[optB88-vdW] Ti3S2Se4 (P3m1), -1% biaxial strain in the (0001) plane: DOS near E_F (about ±0.2 eV) = 0.273 states/eV per atom, strain energy = 1.951 meV atom⁻¹, average in-plane stress (tensile positive) = -1.407 GPa
[hybrid DFT (HSE06)] LiNpO2(AsO4) (P-1, triclinic): theoretical smallest valence-to-conduction band separation at the same k-point = 3.80 eV
[DFT (r2SCAN)] ScMg2Ga (P4/mmm, tetragonal): V/N = 19.9 Å^3/atom
[hybrid DFT (HSE06)] CsAg2SbSe4 (I222, orthorhombic): theoretical smallest valence-to-conduction band separation at the same k-point = 1.32 eV, theoretical fundamental gap including spin–orbit effects = 1.33 eV, theoretical lowest direct bandgap including spin-orbit interaction = 1.33 eV
[hybrid DFT (HSE06)] In5As3Se3 (Pmm2, orthorhombic): theoretical bandgap energy = 0.84 eV
[DFT (r2SCAN)] Ti4ZnInN2 (P-6m2, hexagonal): DOS near E_F (about ±0.2 eV) = 0.460 states/eV per atom
[BEEF-vdW] AuAsS2 (Pm, monoclinic): B_0 = 14 GPa
[DFT-PBEsol] Sr2CuGe (Amm2, orthorhombic): DOS near E_F (about ±0.2 eV) = 0.584 states/eV per atom, average Fermi velocity = 3.465 10⁵ m/s, Hill shear modulus = 19.30 GPa, Young's modulus E in the Hill approximation = 49.19 GPa, directionally averaged bare plasma frequency = 2.973 eV, (ρλ)_avg over directions = 22.85 10⁻¹⁶ Ω m²
[hybrid DFT (HSE06)] ZnGaON (Pca21), Ga vacancy (remark: further charges may be stable): (3+/1+) level relative to the valence band maximum = 1.15 eV, (3+/1+) level's depth below the conduction band minimum = 1.53 eV, (1+/0) level relative to the valence band maximum = 1.68 eV, (1+/0) level's depth below the conduction band minimum = 1.00 eV
[r2SCAN, harmonic] AgZn2F5 (Cmcm): highest frequency in the r²SCAN phonon dispersion = 490 cm^-1, r2SCAN minimum phonon frequency ω_min over cell-doubling modes (< 0 if imaginary) = 26 cm^-1, upper-to-lower edge frequency ratio of the lowest phonon band gap (r2SCAN, 1 if no gap) = 1, RMS displacement of F along one axis at 0 K (r2SCAN) = 0.0673 angstrom, average F-projected phonon frequency (r2SCAN) = 270.4 cm^-1, r²SCAN average force constant of fluorine = 99 N/m
[r2SCAN+U] Cs2PbCo3F12 (P-1): per-atom electron population of the occupied Co(3d) states = 6.8, centre of gravity of the occupied Co 3d states with respect to the top of the valence band = -4.85 eV, per-atom electron population of the occupied F(2p) states = 5.7, centre of gravity of the occupied F 2p states with respect to the top of the valence band = -4.04 eV
[DFT (r2SCAN)] TbAuAl (Pnma, orthorhombic): 450 nm reflectance = 45 %, 550 nm reflectance = 52 %, 633 nm reflectance = 58 %, 650 nm reflectance = 58 %